{"compound": "cadmium pyroborate (Cd2B2O5)", "space_group": "P-1", "system": "holes in the valence band", "method": "r2SCAN with spin–orbit coupling", "Seebeck coefficient at 600 K (doping 1e+18 per cm³) [μV/K]": 817, "Seebeck coefficient at 600 K (doping 1e+19 per cm³) [μV/K]": 618, "Seebeck coefficient at 600 K (doping 1e+20 per cm³) [μV/K]": 420, "Seebeck coefficient at 600 K (doping 1e+21 per cm³) [μV/K]": 223}